DFT results

With r2SCAN with HSE06 band edges, we obtain for vanadium substituting for Li in Li4 P2 Sr1 [R-3m] (direct coordinates 0 0 0.14, Wyckoff symbol 6c) a zero-phonon line for electron capture in charge state +2 of 1.04 eV, a relaxation energy for electron capture in charge state +2 of 0.40 eV, an average vibrational quantum for electron capture by a centre of charge +2 of 33 meV, a lower limit on the Huang–Rhys factor for electron capture by a center of charge +2 of 12.3, a classical barrier for nonradiative electron capture in the +2 charge state of 0.25 eV and a luminescence peak if a centre of charge +2 captures an electron radiatively of 0.63 eV.
With r2SCAN meta-GGA, we obtain for Mn2 Sn1 Zr2 [Cmmm] a ħω_p of 2.80 eV, an rms electron group velocity at E_F of 2.80 ×10⁵ m/s, a λ × ρ_0 of 19.8 ×10⁻¹⁶ Ω m², a smallest principal plasma frequency of 1.91 eV, a plasma frequency along the direction where it is highest of 3.88 eV and a best-axis ρλ of 12.5 ×10⁻¹⁶ Ω m².
With r2SCAN with HSE06 band edges, we obtain for C substituting for O (CO) in Er1 Na1 O2 [C2/c] (Wyckoff site 8f, x = 0.21, y = 0.44, z = 0.21, optimal growth conditions for forming this defect) a charge-state +4 formation energy (E_F at the VB maximum) of -4.48 eV, a charge-state +3 formation energy (E_F at the VB maximum) of -2.47 eV, a charge-state +1 formation energy (E_F at the VB maximum) of 2.01 eV, a charge-state 0 formation energy (E_F at the VB maximum) of 4.10 eV, a charge-state -1 formation energy (E_F at the VB maximum) of 7.61 eV and a charge-state -2 formation energy (E_F at the VB maximum) of 11.95 eV.
Calculations on K4Tl3ScO8 [R-3m] with HSE06 hybrid DFT yield a computed band gap E_g of 2.26 eV.
Calculations on Si substituting for Sb (SiSb) in In1 Mg2 N4 Sb1 [Pmn21] (reservoirs: phases into which the host would decompose) with r2SCAN with HSE06 band edges yield a formation energy (E_F = E_g/2) of 1.81 eV.
With r2SCAN meta-GGA, we obtain for Y4AuPSe2 [P2/m] a cell volume per atom of 24.3 A^3/atom.
Calculations on Br8 Cr1 Na5 [Cmmm] with r2SCAN+U+rVV10 yield a principal component of the electric field gradient at the chromium site of 1.09 ×10²¹ V/m², an EFG asymmetry parameter η at the Cr site of 0.06, a Cr quadrupolar coupling constant C_Q (absolute value) of 3.95 MHz and a highest nuclear quadrupole resonance frequency of chromium of 1.97 MHz.
Calculations on Ni6 O8 Pd1 [Fm-3m] with r2SCAN+U yield a nearest-neighbour bond length d(Pd–O) of 1.99 Å and a nearest-neighbour bond length d(Ni–O) of 2.10 Å.